SrIn₅Pd₂ (Immm, no. 71) by DFT (PBEsol) => cell volume (Z = 2) 368.7 Å³
BaSrZrRuO₆ (Cm, no. 8) by DFT-LDA (remark: doubtful) => volume of the unit cell 258.0 Å³, number of formula units Z 2, volume per atom 12.90 Å³
PdPtZn (Cm, no. 8) by r2SCAN meta-GGA => unit-cell volume 173.3 Å³, number of atoms in the cell 12
Na₂(H₂SeO₃)(SeO₄)·H₂O (Cmc2₁, no. 36) by r2SCAN meta-GGA => unit cell volume 729.6 Å³, number of atoms in the cell 64
Rb₃I₂ (R3̄m, no. 166) by optB86b-vdW => unit cell volume (hexagonal axes, 15 atoms) 864.3 Å³, volume per atom 57.62 Å³
TaNbC₂ (P3̄m1, no. 164) by DFT (PBEsol) => conventional cell volume 46.28 Å³, number of formula units Z 1, volume per atom 11.57 Å³
BST 50/50 (P4/mmm, no. 123) by r2SCAN meta-GGA => unit cell volume 123.8 Å³, number of atoms in the cell 10
Ba₆Y₂Co₄O₁₅ (P2/c, no. 13) by r2SCAN+U => cell volume 873.7 Å³, number of atoms in the cell 54, volume per atom 16.18 Å³
RhCuAl₄ (C2/m, no. 12) by HSE12s => unit cell volume 169.7 Å³, number of formula units Z 2
CoNi₅ (P6̄m2, no. 187) by DFT (PBEsol) => cell volume V (6 atoms) 62.48 Å³
BaSrTi₂OSe₂F₂ (I4mm, no. 107) by r2SCAN meta-GGA => volume of the unit cell (18 atoms) 334.6 Å³
Sc₂HfRh₃Si₃ (Amm2, no. 38) by r2SCAN meta-GGA => unit-cell volume (Z = 2) 281.7 Å³
TiVGaC (P6₃mc, no. 186) by r2SCAN meta-GGA => conventional cell volume 100.6 Å³, number of atoms in the cell 8, volume per atom 12.58 Å³
CdPb₄S₅ (Immm, no. 71) by DFT-LDA => cell volume V 477.6 Å³, number of atoms in the cell 20, volume per atom 23.88 Å³
chalcopyrite LISe by HSE06 hybrid DFT => volume of the unit cell 421.1 Å³, number of atoms in the cell 16
Cu2AlInSe4 (I-4) by PET-OMAD-S (machine-learned potential) => volume of the conventional unit cell 362.5 Å³, number of atoms in the cell 16